Computed values

CaCuGe2Mn in I-4m2, no. 119 / r²SCAN / conventional cell volume (Z = 2) 181.6 Å³ / volume per atom 18.16 Å³
AlGeTi4 in I422, no. 97 / r²SCAN / unit-cell volume (12 atoms) 198.1 Å³
Y2Zr3Rh2 in C2/c / r²SCAN / conventional cell volume 650.2 Å³ / number of formula units Z 4
GeLi2MgTe4 in I-4, no. 82 / HSE / unit cell volume (16 atoms) 501.1 Å³